DFT results

When AgAu (space group #166) is calculated with WC (remark: doubtful: it includes the strain energy of another functional's geometry), the energy per atom referenced to the P21/m structure is 8.18 meV per atom.

We ran OFR2 on CuNiLa2 (space group #38) (remark: doubtful: it includes the strain energy of another functional's geometry) and found that its energy per atom referenced to the P21/m structure is 7.39 meV per atom.